Simulation summary

[DFT (r2SCAN)] HfSi2O6 (C2/c): mean phonon frequency (Hf) = 166 cm-1, mean phonon frequency (Si) = 595 cm-1, mean phonon frequency (O) = 521 cm-1
[r2SCAN+U] β-ferric oxide: mean phonon frequency (Fe) = 246 cm-1, mean phonon frequency (O) = 433 cm-1
[DFT (r2SCAN)] intermetallic YPtGa (Pnma): mean phonon frequency (Y) = 134 cm-1, mean phonon frequency (Pt) = 91 cm-1, mean phonon frequency (Ga) = 159 cm-1
[r2SCAN+rVV10] zirconium tin selenide (ZrSn2Se4) (Pbam): mean phonon frequency (Zr) = 136 cm-1, mean phonon frequency (Sn) = 93 cm-1, mean phonon frequency (Se) = 135 cm-1
[DFT (r2SCAN)] BaSrMg2F8 (I-4): mean phonon frequency (Ba) = 113 cm-1, mean phonon frequency (Sr) = 142 cm-1, mean phonon frequency (Mg) = 349 cm-1, mean phonon frequency (F) = 254 cm-1
[DFT (r2SCAN)] Sr2Cu2ZnO2S2 (I4/mmm): mean phonon frequency (Sr) = 135 cm-1, mean phonon frequency (Cu) = 84 cm-1, mean phonon frequency (Zn) = 184 cm-1, mean phonon frequency (O) = 360 cm-1, mean phonon frequency (S) = 217 cm-1
[r2SCAN+rVV10] calcium yttrium bismuth selenide (CaYBiSe4) (P2/m): mean phonon frequency (Ca) = 166 cm-1, mean phonon frequency (Y) = 136 cm-1, mean phonon frequency (Bi) = 79 cm-1, mean phonon frequency (Se) = 129 cm-1
[r2SCAN+U] CuCr2O4 (I41/amd): mean phonon frequency = 387 cm-1, Debye temperature of the mean phonon frequency = 743 K, widest phonon gap = 0 cm-1, zero point energy = 72.0 meV/atom, isochoric specific heat at 298 K = 0.555 J/(g K)
[DFT (r2SCAN)] silver thiocyanate (AgSCN) (C2/c): mean phonon frequency (Ag) = 72 cm-1, mean phonon frequency (C) = 744 cm-1, mean phonon frequency (N) = 541 cm-1, mean phonon frequency (S) = 252 cm-1
[r2SCAN+rVV10] Ag2TeS (Cmc21): mean phonon frequency (Ag) = 78 cm-1, mean phonon frequency (Te) = 105 cm-1, mean phonon frequency (S) = 219 cm-1
[DFT (r2SCAN)] magnesium mercury sulfide (Mg3HgS4) (Pmn21): mean phonon frequency (Mg) = 257 cm-1, mean phonon frequency (Hg) = 57 cm-1, mean phonon frequency (S) = 237 cm-1
[r2SCAN+rVV10] InSb2Se3 (P-3m1): mean phonon frequency (In) = 102 cm-1, mean phonon frequency (Sb) = 102 cm-1, mean phonon frequency (Se) = 122 cm-1
[r2SCAN+rVV10] AgCuCdGeSe4 (I-4): mean phonon frequency = 137 cm-1, Debye temperature of the mean phonon frequency = 263 K, widest phonon gap = 43 cm-1, zero point energy = 25.5 meV/atom, isochoric specific heat at 298 K = 0.283 J/(g K)